Compound & Symmetry & Case & Method & Work of adhesion to the MgO(001) surface from r2SCAN with the rVV10 van der Waals correction [J/m^2] \\
\hline
TaCo2Be & P4/mmm & partner: MgO(001), face: (0 0 1) & r²SCAN+rVV10 & 1.44 \\